Computed values

[PET-OMat-S (machine-learned potential)] tetragonal Ni2CoMo [#123]: volume = 11.8 Å³/atom
[r2SCAN+rVV10] tetragonal HgFr2Cl4 [#139]: volume = 35.0 Å³/atom
[DFT (PBEsol)] orthorhombic CoCr2B2 [#71]: volume = 8.5 Å³/atom
[DFT (r2SCAN)] cubic CuRhY2 [#225]: volume = 20.3 Å³/atom